[GGA-PBEsol] ordered In0.2Ga0.6Al0.2P [Cm]: unit cell volume (20 atoms) = 423.0 Å³
[PET-OMat-S (machine-learned potential)] Y-Cu-Pb compound YCuPb5 [P4/mmm]: unit cell volume = 197.2 Å³, number of formula units Z = 1
[r2SCAN+rVV10] AuRbI2Br2 [P21/c]: unit cell volume = 428.3 Å³, number of atoms in the cell = 12, volume per atom = 35.69 Å³
[r²SCAN] strontium lanthanum tin oxide Sr2La4Sn3O2 [I4/mmm]: unit cell volume = 661.3 Å³, number of formula units Z = 2, volume per atom = 30.06 Å³
[HSE06+D3] zirconium palladium antimonide Zr3Pd3Sb4 [I-43d]: unit cell volume = 783.2 Å³, number of atoms in the cell = 40
[r²SCAN] CoRhPtNi [Pmmm]: unit cell volume (4 atoms) = 51.87 Å³
[r²SCAN] nickel palladium silicide NiPdSi2 [Pmc21]: unit cell volume = 106.6 Å³, number of atoms in the cell = 8
[vdW-DF-cx] Al2Be3Si6O18 beryl: unit cell volume (Z = 2) = 689.6 Å³, volume per atom = 11.89 Å³
[GGA-PBEsol] ThCr2Si2-type Co2SrSi2: unit cell volume = 158.9 Å³, number of atoms in the cell = 10, volume per atom = 15.89 Å³
[r²SCAN] Ba-In-Sn compound BaInSn [P63/mmc]: unit cell volume (12 atoms) = 419.9 Å³, volume per atom = 34.99 Å³
[LAK] fcc Cu: unit cell volume (4 atoms) = 48.68 Å³
[GGA-PBE] rock-salt YS [Fm-3m]: unit cell volume = 168.8 Å³, number of formula units Z = 4
[PBE+D3] Al2B2N3Sb [Pmm2]: unit cell volume = 116.3 Å³, number of atoms in the cell = 8, volume per atom = 14.54 Å³
[PET-OMAD-S (machine-learned potential)] ordered K0.5Na0.5C [Pnma]: unit cell volume (16 atoms) = 302.0 Å³
[r2SCAN+rVV10] BaOCNI [Pnma]: unit cell volume = 463.8 Å³, number of formula units Z = 4
[rev-vdW-DF2] Pt-Al compound Pt2Al3 [P-3m1]: unit cell volume = 80.55 Å³, number of formula units Z = 1, volume per atom = 16.11 Å³
[HSE06+D3] SnSSe [C2/c]: unit cell volume (Z = 8) = 602.9 Å³, volume per atom = 25.12 Å³
[r²SCAN] PdCu6 [R-3m]: unit cell volume (hexagonal axes, Z = 3) = 252.8 Å³, volume per atom = 12.04 Å³
[PET-OMat-S (machine-learned potential)] Ti-Co-Al compound Ti3Co5Al2 [P4/mmm]: unit cell volume = 126.4 Å³, number of formula units Z = 1
[r2SCAN+D3(BJ)] Mo3TiS4Te4 [P3m1]: unit cell volume = 261.1 Å³, number of formula units Z = 1, volume per atom = 21.76 Å³
[r²SCAN] rock-salt HoSe: unit cell volume (8 atoms) = 185.3 Å³
[GGA-PBE] zirconium tungsten molybdenum silicide ZrWMo2Si4 [Pmm2]: unit cell volume = 125.7 Å³, number of formula units Z = 1
[SevenNet-l3i5 (machine-learned potential)] CdSnO3 [C2/m]: unit cell volume (Z = 4) = 286.0 Å³
[SG4] theta-TaN: unit cell volume = 21.27 Å³, number of formula units Z = 1
[r²SCAN] Ca-La-Ni compound Ca2LaNi9 [R-3m]: unit cell volume (hexagonal axes) = 521.6 Å³, number of formula units Z = 3
[r²SCAN] W2Mo [Fmmm]: unit cell volume = 190.6 Å³, number of atoms in the cell = 12
[PET-MAD-S 1.6 (machine-learned potential)] zirconium molybdenum ruthenium silicide Zr3MoRu2Si3 [Amm2]: unit cell volume (18 atoms) = 290.5 Å³, volume per atom = 16.14 Å³
[MEAM (force field)] Fe-Co-Ni compound FeCoNi2 [Pmm2]: unit cell volume (8 atoms) = 90.07 Å³, volume per atom = 11.26 Å³
[r²SCAN] MgCdZn2Te3S [Cm]: unit cell volume = 460.1 Å³, number of atoms in the cell = 16
[HSE] Ruddlesden-Popper ZrBa2O4: unit cell volume = 235.3 Å³, number of formula units Z = 2
[r²SCAN] titanium oxide Ti4O5 [I4/m]: unit cell volume = 180.2 Å³, number of formula units Z = 2
[SOGGA11] AlYCO [R-3m]: unit cell volume (hexagonal axes, 24 atoms) = 322.7 Å³